Simulation summary

crystal & symmetry & theory & interband ε_2 at 3 eV & interband ε_2 at 5 eV \\
\hline
Hf2SnB & P63/mmc & r2SCAN & 15 & 11 \\